First-principles data

BiMoN₃ (Ama2) was studied in DD-r2SCANH, where its energy at which optical absorption first reaches 10 per micrometre equals 1.928 eV, its reflectivity R(λ = 589 nm) equals 37.44 %, its refractive index n (λ = 589 nm) equals 3.927, its extinction coefficient at 589 nm equals 0.913, its refractive index n (λ = 193 nm) equals 2.143 and its extinction coefficient at 193 nm equals 1.911.

InBN₂ (R3m) was studied in DFT-PBEsol, where its softest optical mode frequency at q = 0 (negative if unstable) equals 159.1 cm⁻¹.

Within mBEEF, YAgS₂ (P2/m) (remark: doubtful: this method may have relaxed the cell to another structure than the given one) is found to have an atomic volume of 24.4 Å³ per atom.

Within r2SCAN+U, PuTcF₇ (P2₁) is found to have a magnetization M of 0.22 μB per atom.

Within r2SCAN+rVV10, NH4B6PO10(OH)4·H2O (P-1) is found to have a G of 16.7 GPa, an elastic modulus of 41.6 GPa, a Poisson ratio (ν) of 0.24, a calculated density of 1.99 g/cc, a bulk modulus (K) of 19.7 GPa and a universal anisotropy index (5G_V/GR + KV/KR − 6) of 5.7.

NiCu₅Au₄ (P4/mmm) was studied in DFT (r2SCAN), where its CIELAB lightness L* equals 84, its color coordinate a* equals 1, its b* value equals 8 and its chroma C* equals 8.

CsIn3 (I-4m2) was studied in DFT (r2SCAN), where its vibrational contribution to the free energy at 50 K equals 12 meV atom⁻¹, its vibrational contribution to the free energy at 100 K equals 2 meV atom⁻¹, its vibrational contribution to the free energy at 200 K equals -35 meV atom⁻¹, its vibrational contribution to the free energy at 298 K equals -84 meV atom⁻¹, its vibrational contribution to the free energy at 600 K equals -278 meV atom⁻¹ and its vibrational contribution to the free energy at 1000 K equals -596 meV atom⁻¹.

Within r2SCAN with the coupling to phonons, Cu₇Be₆ (I4/mmm) is found to have a Sommerfeld coefficient γ (r2SCAN, SOC-corrected where applicable) of 9.70 mJ/(mol K²).

CuFeAlO₄ (P2₁) (at T = 300 K) was studied in r2SCAN+U, where its κL equals 7.5 W/(m·K), its phonon thermal conductivity of the isotopically pure crystal equals 7.5 W/(m·K), its lattice thermal conductivity including grain-boundary scattering (100 nm grains) equals 4.3 W/(m·K), its lattice component of thermal diffusivity equals 2.4 mm²/s, its CV per unit volume equals 3.09 MJ/(m³ K) and its specific-heat-weighted anharmonic phonon linewidth in percent of frequency equals 2.2.

Ru2Pt3 (R-3m) was studied in MS1, where its density of states within about 0.4 eV of the Fermi energy equals 1.026 states/eV per atom.

KI4Br (P-1) was studied in r2SCAN+rVV10, where its atomic volume equals 42.3 Å³ per atom.

P3̄1m Li₂ZrF₆(101̄0) covered by P6₃/mmc Tm(101̄1) was studied in r2SCAN+rVV10, where its minimum distance across the interface d_min equals 2.19 Å and its interfacial dipole shift equals 1.04 eV.